{"formula": "largely disordered Al3Y in contact with amorphous HfO2, with 7 O/nm² at the interface", "xc": "DFT (r2SCAN)", "remark": "a learned potential made the glass", "vacuum work function of the electrode cleaved from the insulator [eV]": 3.916}